* As<sub>2</sub>GeTe<sub>4</sub> (P6<sub>3</sub>mc): rev-vdW-DF2 calculated band gap 0.19 eV
* C<sub>12</sub>H<sub>36</sub>Br<sub>2</sub>P<sub>4</sub>Tc (I-42m): HSE06 calculated band gap 1.88 eV
* PtSiTi (F-43m), +3% biaxial strain in the (110) plane, other dimensions held: HSE06 calculated band gap 1.43 eV
* AlCr<sub>4</sub>CuSe<sub>8</sub> (F-43m): HSE06 calculated band gap 1.13 eV
* SSe<sub>2</sub>Zn<sub>3</sub> (Cc): GW (G₀W₀@r2SCAN) calculated band gap 2.94 eV
* Ba<sub>5</sub>Ga<sub>2</sub>In<sub>3</sub>Sn (P-6m2): r2SCAN calculated band gap 0.00 eV
* HgMgTe<sub>2</sub> (R3m): DD-r2SCANH with spin-orbit coupling calculated band gap 0.91 eV
* Al<sub>8</sub>FeRu<sub>3</sub>Ti<sub>4</sub> (P-43m): ωB97X calculated band gap 4.38 eV